Computed values

half-Heusler BiPdZr
functional: r2SCAN+rVV10
total magnetic moment per formula unit: 0.00 μB

GaPa$_{6}$Si (space group Fm$\bar{3}$m)
functional: r²SCAN
total magnetic moment per formula unit: 0.00 μB

SbSBrCl6 (space group Fmm2)
functional: r2SCAN+D4
total magnetic moment per formula unit: 0.00 μB

BeO$_{5}$V$_{4}$ (space group Cm)
functional: r²SCAN
total magnetic moment per formula unit: 0.00 μB

O$_{6}$SrV$_{2}$ (space group Cc)
functional: r²SCAN
total magnetic moment per formula unit: 0.00 μB

HgTi3N2 (space group P63/mmc)
functional: r²SCAN
total magnetic moment per formula unit: 0.00 μB

GeTa$_{2}$ (space group I4/mcm)
functional: r2SCAN+rVV10
total magnetic moment per formula unit: 0.00 μB

Cd$_{2}$Hg$_{6}$K$_{3}$S$_{12}$V (space group I222)
functional: r2SCAN+rVV10
total magnetic moment per formula unit: 0.00 μB

Fe$_{6}$Ta$_{5}$V$_{2}$ (space group R$\bar{3}$m)
functional: GGA-PBE
remark: another spin order may be lower
total magnetic moment per formula unit: 6.79 μB

AlBeFO$_{4}$Si (space group Cc)
functional: r²SCAN
total magnetic moment per formula unit: 0.00 μB

Ni$_{2}$PdPt$_{2}$ (space group Imm2)
functional: DFT-LDA
remark: another spin order may be lower
total magnetic moment per formula unit: 1.89 μB

BRu$_{2}$ (space group P$\bar{3}$m1)
functional: r²SCAN
total magnetic moment per formula unit: 0.00 μB